C4H6O2 in P21/c by r2SCAN+D3(BJ) -> conventional cell volume 428.7 Å³, number of atoms in the cell 48, volume per atom 8.932 Å³
HfNbFe3Rh in P4mm by r²SCAN -> unit-cell volume (Z = 1) 87.78 Å³
CuCl in Fm-3m by r²SCAN -> cell volume (8 atoms) 131.8 Å³
CaAg2CdCl6 in R-3 by r2SCAN+rVV10 -> unit-cell volume (hexagonal axes) 735.0 Å³, number of formula units Z 3